Computed values

[r2SCAN meta-GGA] NdB6 [Pm-3m] (remark: 4f moments left out): magnetic moment = 0.00 μB/atom
[r2SCAN meta-GGA] Sc4CoCu [P4/mmm]: magnetic moment = 0.00 μB/atom